Calculated properties

[r2SCAN0] orthorhombic BaLa2In2Se7 (space group Pbam, No. 55): unit cell volume (24 atoms) = 669.4 Å³